First-principles data

| crystal | symmetry | case | measured | functional | remark | result |
|---|---|---|---|---|---|---|
| cadmium selenide | #186 | - | CdSe (hexagonal, class 6mm, P63mc): transverse speed of sound 1540 m/s (piezoelectrically stiffened shear mode v4D); CdSe (wurtzite, P63mc): Debye temperature 230 K (80 K) | r²SCAN+rVV10 | - | B/G 3.78; longitudinal speed of sound 3.61 km/s; speed of sound (transverse waves) 1.60 km/s; average elastic wave velocity v_m 1.80 km/s; T_Debye 176 K; theoretical minimum κ_L 0.41 W/m-K |
| potassium promethium yttrium telluride (K3PmY2Te6) | #12 | - | - | r²SCAN+rVV10 | - | cell volume per atom 35.5 A^3/atom |
| P21/c Pt5Se4(001) on F-43m AlAs(110) | - | - | - | r²SCAN+rVV10 | - | d_min (film–substrate) 2.46 Å; interface dipole potential step ΔV 0.522 eV |
| strontium zinc nitride (Sr2ZnN2) | #139 | - | - | r2SCAN meta-GGA | - | hull distance 0.0 meV/atom; cohesive energy E_c 3.65 eV per atom; D_calc 4.70 g/cm³ |
| intermetallic Mg2ScCu3 | #123 | - | - | vdW-DF-cx | - | electronic DOS in a window of about ±0.2 eV centered on the Fermi energy 0.460 states/eV per atom |
| intermetallic TiNb | #123 | (110) face, 7.2 Å film | - | HSE06 hybrid DFT | - | E_vac − E_F 4.84 eV |
| zirconium nitride chloride | #166 | - | - | r²SCAN+rVV10 | - | exfoliation energy per unit area 15.4 meV Å⁻²; E_exf per atom 29 meV/atom; monolayer ionization energy 6.95 eV; electron affinity (EA) of a single layer 4.76 eV |
| strontium copper tin germanide (Sr2Cu2SnGe3) | #38 | - | - | DFT (PBEsol) | - | θ_D from the mean sound velocity 282.4 K |
| magnesium hafnium nitride (MgHfN2) | #141 | - | - | WC | - | cell volume per atom 11.2 A^3/atom |
| Ag2 As1 Ba2 Sb1 | #187 | - | - | r²SCAN+rVV10 | - | hull distance 14 meV/atom; cohesive energy E_c 3.70 eV per atom; D_calc 6.50 g/cm³; energy of formation including the spin-orbit interaction -0.923 eV per atom |
| interface between PdW and a-ZrO2 | - | - | - | r²SCAN with HSE06 band edges | a learned potential made the glass; doubtful | φ_Bp 3.65 eV |
| Bi1 C2 Ti4 Zn1 | #187 | - | - | r2SCAN meta-GGA | metallic, and in good metals electrons carry most of the heat | B/G 1.67; longitudinal speed of sound 5.74 km/s; speed of sound (transverse waves) 3.31 km/s; average elastic wave velocity v_m 3.67 km/s; T_Debye 445 K; theoretical minimum κ_L 1.1 W/m-K |